DFT results

Ca₂Cu₄SbAs₃ (P4̄m2, #115) was studied in DFT-r2SCAN, where its formation energy equals -0.5 eV/atom.